Calculations on the (001) surface of ThCl4 [I41/a] (12.8 Å film) with HSE06 yield a calculated band-gap energy of 5.52 eV.

Calculations on HgCu2O4 [I41/a] with r2SCAN yield an average self-force constant of Cu of 398 N/m, an average self-force constant of Hg of 103 N/m and an average self-force constant of O of 213 N/m.

With r2SCAN, we obtain for Al2GaIr2NiZr3 [Amm2] an avg. Im ε_inter for λ from 800 to 2500 nm of 30.

Calculations on V6GePb [Pm-3] (at 6 GPa) with r2SCAN yield a volume per atom of 14.0 Å³/atom.

Calculations on TiW3P4 [P-6m2] with r2SCAN, with independent particles yield a film extinction coefficient at 365 nm of 2.89 and an optical constant n of the film at a wavelength of 365 nm of 3.39.

With r2SCAN, we obtain for lead zirconate [Pba2] (remark: signs depend on the cell's orientation) a second-order NLO tensor element d33 of -2.22 pm/V, a second-order NLO tensor element d32 of -1.87 pm/V and a second-order NLO tensor element d31 of -0.96 pm/V.

Calculations on manganese tetrathiomolybdate [Cmm2] with r2SCAN+rVV10 yield an EFG Vzz (Mn) of -2.55 ×10²¹ V/m², a Mn quadrupolar asymmetry parameter ηQ of 0.17, a Mn quadrupolar coupling constant CQ (absolute value) of 20.4 MHz, a max. NQR freq. (Mn) of 6.08 MHz, an EFG Vzz (Mo) of -9.54 ×10²¹ V/m² and a Mo quadrupolar asymmetry parameter ηQ of 0.36.

Calculations on Cr2O3H3Cl3 [Fdd2] with r2SCAN+U yield a formation energy from the elements of -1.47 eV/atom.

With r2SCAN, we obtain for Sr4ZnIr3O12 [P-1] a volume per atom of 12.3 Å³/atom.

Calculations on BiRuO4 [Pc] with r2SCAN yield an E_hull of 67 meV per atom, a cohesive energy per atom of 4.45 eV/atom, a ρ_calc of 8.20 g cm⁻³ and a formation energy E_f calculated with spin–orbit coupling (SOC) of -1.044 eV/atom.

Calculations on calcium diboride [P6/mmm] with isotropic Eliashberg theory in r2SCAN yield an isotropic Eliashberg Tc of 31.6 K.

Calculations on C9H20N4 [Cmc21] with r2SCAN+rVV10 shifted to the HSE06 gap yield an index of refraction along a at a wavelength of 589 nm of 1.58, a n (E ∥ b, λ = 589 nm) of 1.63 and a refractive index nc at 589 nm of 1.78.

With r2SCAN, we obtain for Al2Fe2Y2C [C2/m] a Néel temperature TN of 473 K, a molecular-field ordering temperature of 964 K, a paramagnetic Curie–Weiss temperature of 153 K, a spin-wave bandwidth of 280 meV and a maximum magnon propagation speed of 46 km/s.

Calculations on aluminum fluoride [P4/nmm] with r2SCAN yield a largest ωLO among the polar modes of 822 1/cm.

Calculations on Ni3Sb2Se [Cmcm] with r2SCAN+rVV10 yield a ρ_calc of 8.44 g cm⁻³, an energy relative to the most stable decomposition products of 58 meV per atom, a cohesive energy per atom of 4.08 eV/atom and a density of states at the Fermi level of 0.41 per eV per atom.

Calculations on FeLaP2 [P4/nmm] with r2SCAN yield a Fermi-level DOS projected onto La 5d orbitals (per eV per La atom) of 0.46, a Fermi-level DOS projected onto La 4f orbitals (per eV per La atom) of 0.097, a Fermi-level DOS projected onto Fe 3d orbitals (per eV per Fe atom) of 0.76 and a Fermi-level DOS projected onto P 3p orbitals (per eV per P atom) of 0.16.